First-principles data

DFT-PBE gives CeSi5 (Immm) a net magnetic moment of 0.00 μB/formula unit. r2SCAN+rVV10 predicts that L21 Pd2MnSn has a net magnetic moment of 4.37 μB/formula unit. DFT-r2SCAN predicts that Co3NiSiP7 (P1, #1) has a net magnetic moment of 0.00 μB/formula unit. DFT-r2SCAN gives TiTa2N5 (Cmcm, #63) (remark: the magnetic order is undecided) a net magnetic moment of 0.61 μB/formula unit.